[r²SCAN+rVV10] zinc oxide (0001)A on BaTiSi3O9 (0001): minimum interfacial distance = 1.55 Å, interfacial dipole energy = 0.17 eV
[r²SCAN+rVV10] lanthanum monotelluride (100) on magnesium oxide (100): minimum interfacial distance = 2.95 Å, interfacial dipole energy = 0.674 eV
[r²SCAN+rVV10] CuAl (001) on beryllium telluride (100): minimum interfacial distance = 2.25 Å, interfacial dipole energy = -0.872 eV
[r²SCAN+rVV10] trigonal silica (01-11) on indium oxide (100): minimum interfacial distance = 1.58 Å
[r²SCAN+rVV10] scandium arsenide (100) on indium nitride (10-10): minimum interfacial distance = 1.99 Å, interfacial dipole energy = -0.243 eV
[r²SCAN+rVV10] TiRu (100) on Ca4Bi2O (001): minimum interfacial distance = 2.60 Å, interfacial dipole energy = 0.84 eV
[r²SCAN+rVV10] Nb2AlC (0001) on aluminum fluoride (0001): minimum interfacial distance = 1.80 Å, interfacial dipole energy = -2.07 eV
[r²SCAN+rVV10] TaIr3 (100) on titanium dioxide (112) [I4_1/amd]: minimum interfacial distance = 1.88 Å, interfacial dipole energy = -0.81 eV
[r²SCAN+rVV10] zirconium monotelluride (10-11) on lanthanum oxyfluoride (101): minimum interfacial distance = 2.03 Å, interfacial dipole energy = 0.98 eV
[r²SCAN+rVV10] yttrium borate (100) on silver zinc tin sulfide (103): minimum interfacial distance = 1.95 Å
[r²SCAN+rVV10] LaGa2 (0001) on barium fluoride (111), coincidence cell 2: minimum interfacial distance = 2.36 Å, interfacial dipole energy = 2.27 eV
[r²SCAN+rVV10] Pnma PtSi(101) on P-4m2 HgCdTe2(100) [zincblende (110)]: minimum interfacial distance = 2.70 Å, interfacial dipole energy = 0.435 eV
[r²SCAN+rVV10] indium (001) on magnesium tantalate (100): minimum interfacial distance = 2.42 Å, interfacial dipole energy = -0.747 eV
[r²SCAN+rVV10] Ti2InN (0001) on silver iodide (111)B: minimum interfacial distance = 2.76 Å, interfacial dipole energy = 0.32 eV
[r²SCAN+rVV10] Fm-3m NbN(100) on P4/nmm Bi2OS2(001): minimum interfacial distance = 2.40 Å, interfacial dipole energy = -1.06 eV
[r²SCAN+rVV10] platinum digermanide (110) on LiAlSi (110): minimum interfacial distance = 2.35 Å, interfacial dipole energy = 0.68 eV
[r²SCAN+rVV10] titanium dioxide (101) [I4_1/amd] on indium fluoride (01-12): minimum interfacial distance = 2.00 Å, interfacial dipole energy = -0.820 eV
[r²SCAN+rVV10] zinc metavanadate (10-1) on BaAu2O4 (112): minimum interfacial distance = 1.74 Å
[r²SCAN+rVV10] Pnma SrNbO3(010) on Pm-3m SrTiO3(100): minimum interfacial distance = 2.07 Å, interfacial dipole energy = -1.57 eV
[r²SCAN+rVV10] trigonal germanium dioxide (10-11) on ruthenium monosilicide (100): minimum interfacial distance = 1.69 Å
[r²SCAN+rVV10] cobalt monosilicide (100) on Ba2HfS4 (001): minimum interfacial distance = 2.35 Å, interfacial dipole energy = 1.50 eV
[r²SCAN+rVV10] P63/mmc Zr2InN(0001) on P4/nmm CaHBr(001): minimum interfacial distance = 2.81 Å, interfacial dipole energy = 1.31 eV
[r²SCAN+rVV10] erbium arsenide (100) on InGaO3 (11-20): minimum interfacial distance = 2.21 Å, interfacial dipole energy = 0.155 eV
[r²SCAN+rVV10] tungsten monoboride (001) on Ba3Nb2O8 (0001): minimum interfacial distance = 3.27 Å, interfacial dipole energy = 1.09 eV
[r²SCAN+rVV10] I4/mcm W5Si3(101) on Cmc21 Si2N2O(110): minimum interfacial distance = 1.99 Å, interfacial dipole energy = -0.70 eV
[r²SCAN+rVV10] thorium (100) on silicon disulfide (010): minimum interfacial distance = 2.72 Å, interfacial dipole energy = -0.94 eV
[r²SCAN+rVV10] titanium nitride (100) on magnesium selenide (100): minimum interfacial distance = 2.18 Å, interfacial dipole energy = -0.510 eV
[r²SCAN+rVV10] I4/mcm Co2B(101) on Cmce KO(110): minimum interfacial distance = 1.88 Å, interfacial dipole energy = 2.75 eV
[r²SCAN+rVV10] cesium (110) on bismuth ruthenate (110): minimum interfacial distance = 2.70 Å
[r²SCAN+rVV10] Pm-3m YB6(110) on P4/nmm ThOS(001): minimum interfacial distance = 1.99 Å, interfacial dipole energy = -1.39 eV
[r²SCAN+rVV10] LaGa2 (10-11) on c-BN (110): minimum interfacial distance = 2.12 Å, interfacial dipole energy = -0.77 eV
[r²SCAN+rVV10] iridium monosilicide (011) on dysprosium oxide (110): minimum interfacial distance = 1.72 Å, interfacial dipole energy = 2.62 eV